DFT results

[r2SCAN with spin–orbit coupling] CaAg2SiTe4 in I-42m: undoped Seebeck coefficient (900 K) = 234 μV/K